Calculated properties

[r2SCAN+rVV10] ZnRb2SiS4 [C2]: magnetic moment = 0.00 μB per formula unit
[DFT (r2SCAN)] CrHfCN [P3m1] (remark: not the ground state): total spin moment = 2.41 μB per formula unit
[DFT-PBEsol] CaCo5 [P6/mmm]: magnetic moment = 7.74 μB/formula unit
[DFT (r2SCAN)] GdAsO3 [P2_1/c] (remark: the magnetic order is undecided): net magnetic moment = 7.0 μB/formula unit
[DFT (LDA)] RuZrSr2O6 [P4/mmm]: net magnetic moment = 0.42 μB per formula unit
[DFT (r2SCAN)] Cr2V3 [I4/mmm]: total magnetic moment per formula unit = 0.92 μB
[DFT (r2SCAN)] Sc2RbB2O2 [P-3m1]: magnetic moment = 0.00 μB/formula unit
[r2SCAN+rVV10] InSiI5 [P1]: total spin moment = 0.00 μB per formula unit
[DFT-PBE] BeCu2Zr [Fm-3m]: net magnetic moment = 0.00 μB per formula unit
[DFT-PBE] CoH [P63/mmc]: magnetic moment = 1.29 μB/formula unit
[r2SCAN+rVV10] Pt3Cd2Tl2S6 [R-3m]: total magnetic moment = 0.00 μB/formula unit
[r2SCANh] MgLi2GeO4 [Pmn2_1]: net magnetic moment = 0.00 μB per formula unit
[DFT-PBEsol] VNaO3 [R-3]: net moment = 0.00 μB/formula unit
[r2SCAN+rVV10] LiNb2Se [P4/nmm]: net moment per formula unit = 0.00 μB
[vdW-DF-cx] γ-CuI [F-43m]: magnetic moment per formula unit = 0.00 μB
[DFT (r2SCAN)] W4Ti [I4/m]: net magnetic moment = 0.00 μB/formula unit
[DFT (r2SCAN)] Cu2Rh4Ba3 [C2/m]: net magnetic moment = 0.00 μB per formula unit
[DFT (r2SCAN)] OsGaSr2O6 [Cmmm]: net magnetisation per formula unit = 0.00 μ_B
[r2SCAN+rVV10] RuTcCl6 [P-31m]: magnetic moment per formula unit = 3.00 μB
[hybrid DFT (HSE06)] Pb2Li2GdCa [C2/m] (remark: another spin order may be lower): total magnetic moment per formula unit = 7.10 μB
[PBEsol+SOC] ZnAl2Fe9 [P-3m1] (remark: another spin order may be lower): total spin moment per formula unit = 21.03 μB
[HSE06+D3] CuSi2P3 [Imm2]: magnetic moment per formula unit = 0.00 μB
[MS2] brownmillerite-type Co2Sr2O5 [Ima2]: total magnetic moment = 2.00 μB per formula unit
[DFT (r2SCAN)] Zn7Mo [Fm-3m]: magnetic moment per formula unit = 0.00 μB